First-principles data

HSE06 hybrid DFT run on zinc blende SiC finished: TD = 1189 K [measured: Debye temperature 1200 K (3C, quoted as acoustic-phonon Debye temperature, approximate)]